Computed values

| Compound | Space group | Method | Result |
|---|---|---|---|
| stibnite Sb2S3 | - | PET-OMat (a learned potential that was trained on PBE), at its own relaxed structure and not DFT's | cell volume V 525.6 Å³; number of atoms in the cell 20 |
| AuMgBa2 | P3m1, #156 | WC | cell volume 156.7 Å³; number of atoms in the cell 4 |
| Sn2PdNiZr2 | P-4m2, #115 | PET-OMat-S (machine-learned potential) | volume of the unit cell 123.3 Å³; number of atoms in the cell 6 |
| HfNbONS2 | P21 | r²SCAN+rVV10 | volume of the unit cell 176.4 Å³; number of atoms in the cell 12 |
| In2SiS | R-3m, #166 | DFT-HSE06 | conventional cell volume (hexagonal axes) 261.1 Å³; number of formula units Z 3; volume per atom 21.76 Å³ |
| HfTaN2 | R-3m | DFT-r2SCAN | volume of the unit cell (hexagonal axes, Z = 3) 132.8 Å³ |
| Pd2CaO5 | Pbam, #55 | DFT-r2SCAN | cell volume 366.4 Å³; number of formula units Z 4; volume per atom 11.45 Å³ |
| Nd3SiTe2 | Immm | r²SCAN+rVV10 | unit cell volume (Z = 2) 368.4 Å³ |